First-principles data

Calculations on trigonal Ba3OS2 [P-3m1] with r2SCAN+rVV10 yield a r.m.s. amplitude of thermal vibration of Ba along the c-axis at T = 298 K of 0.100 Å, a u_rms of Ba perpendicular to c at 298 K of 0.109 Å, a r.m.s. amplitude of thermal vibration of O along the c-axis at T = 298 K of 0.140 Å, a u_rms of O perpendicular to c at 298 K of 0.157 Å, a r.m.s. amplitude of thermal vibration of S along the c-axis at T = 298 K of 0.104 Å and a u_rms of S perpendicular to c at 298 K of 0.105 Å. With r2SCAN+U, we obtain for monoclinic AgMo3O14P2 [P21/m] an rms vibrational amplitude of Ag in the a direction at 298 K of 0.141 Å, an RMS atomic displacement (Ag, b axis, 298 K) of 0.154 Å, a r.m.s. amplitude of thermal vibration of Ag along the c-axis at T = 298 K of 0.137 Å, an rms vibrational amplitude of Mo in the a direction at 298 K of 0.083 Å, an RMS atomic displacement (Mo, b axis, 298 K) of 0.081 Å and a r.m.s. amplitude of thermal vibration of Mo along the c-axis at T = 298 K of 0.078 Å. Calculations on Cs3(B12H12)I [R-3m] with r²SCAN yield a r.m.s. amplitude of thermal vibration of Cs along the c-axis at T = 298 K of 0.202 Å, a u_rms of Cs perpendicular to c at 298 K of 0.220 Å, a r.m.s. amplitude of thermal vibration of B along the c-axis at T = 298 K of 0.159 Å, a u_rms of B perpendicular to c at 298 K of 0.157 Å, a r.m.s. amplitude of thermal vibration of H along the c-axis at T = 298 K of 0.221 Å and a u_rms of H perpendicular to c at 298 K of 0.216 Å. Calculations on hexagonal Ca3SiO5 [P63mc] with r²SCAN yield a r.m.s. amplitude of thermal vibration of Ca along the c-axis at T = 298 K of 0.086 Å, a u_rms of Ca perpendicular to c at 298 K of 0.076 Å, a r.m.s. amplitude of thermal vibration of Si along the c-axis at T = 298 K of 0.078 Å, a u_rms of Si perpendicular to c at 298 K of 0.061 Å, a r.m.s. amplitude of thermal vibration of O along the c-axis at T = 298 K of 0.103 Å and a u_rms of O perpendicular to c at 298 K of 0.086 Å. With r2SCAN+rVV10, we obtain for rhombohedral HoTlTe2 [R-3m] a r.m.s. amplitude of thermal vibration of Tl along the c-axis at T = 298 K of 0.145 Å, a u_rms of Tl perpendicular to c at 298 K of 0.153 Å, a r.m.s. amplitude of thermal vibration of Ho along the c-axis at T = 298 K of 0.111 Å, a u_rms of Ho perpendicular to c at 298 K of 0.094 Å, a r.m.s. amplitude of thermal vibration of Te along the c-axis at T = 298 K of 0.105 Å and a u_rms of Te perpendicular to c at 298 K of 0.099 Å. With r²SCAN, we obtain for K2PbO3 [Pnma] an rms vibrational amplitude of O in the a direction at 298 K of 0.115 Å, an RMS atomic displacement (O, b axis, 298 K) of 0.122 Å and a r.m.s. amplitude of thermal vibration of O along the c-axis at T = 298 K of 0.144 Å. Calculations on tetragonal AgCu7 [I4/mmm] with r²SCAN yield a r.m.s. amplitude of thermal vibration of Cu along the c-axis at T = 298 K of 0.086 Å, a u_rms of Cu perpendicular to c at 298 K of 0.085 Å, a r.m.s. amplitude of thermal vibration of Ag along the c-axis at T = 298 K of 0.080 Å and a u_rms of Ag perpendicular to c at 298 K of 0.079 Å. Calculations on CsGdS2 [P63/mmc] with r2SCAN+rVV10 yield a r.m.s. amplitude of thermal vibration of Cs along the c-axis at T = 298 K of 0.112 Å, a u_rms of Cs perpendicular to c at 298 K of 0.126 Å, a r.m.s. amplitude of thermal vibration of Gd along the c-axis at T = 298 K of 0.095 Å, a u_rms of Gd perpendicular to c at 298 K of 0.080 Å, a r.m.s. amplitude of thermal vibration of S along the c-axis at T = 298 K of 0.095 Å and a u_rms of S perpendicular to c at 298 K of 0.091 Å. Calculations on Dy2SnS5 [Pbam] with r²SCAN yield an rms vibrational amplitude of S in the a direction at 298 K of 0.084 Å, an RMS atomic displacement (S, b axis, 298 K) of 0.081 Å and a r.m.s. amplitude of thermal vibration of S along the c-axis at T = 298 K of 0.081 Å.